With PBEsol, we obtain for the neutral point defect V(Co) in Al2CoTi [P4/mmm, tetragonal] (32-atom cell) a DOS near E_F (about ±0.4 eV) of 0.733 states/eV per atom.
Calculations on AlGaSc [P-6m2, hexagonal] with SOGGA yield a DOS near E_F (about ±0.4 eV) of 0.359 states/eV per atom.
With r2SCAN, we obtain for AlCuF6 [P3, trigonal] a DOS near E_F (about ±0.4 eV) of 0.210 states/eV per atom, a spin polarisation near the Fermi level of -2.32 % and a largest local magnetic moment (spin contribution) of 1.208 μB.
Calculations on Sn substituting for Si in ScHf2Si2 [P4/mbm] (1 in 12) with r2SCAN yield a DOS near E_F (about ±0.4 eV) of 0.744 states/eV per atom.
Calculations on AuPdSi2Sr [F222, orthorhombic] with HSE06 yield a DOS near E_F (about ±0.4 eV) of 0.350 states/eV per atom.
With optB88-vdW, we obtain for Au3Cu2 [C2/m, monoclinic] a DOS near E_F (about ±0.4 eV) of 0.286 states/eV per atom.
Calculations on Au7Pd2 [P-31m, trigonal] with rSCAN yield a DOS near E_F (about ±0.4 eV) of 0.353 states/eV per atom.
Calculations on C5Ge3Pb4 [P3m1, trigonal] with LDA yield a DOS near E_F (about ±0.4 eV) of 0.309 states/eV per atom.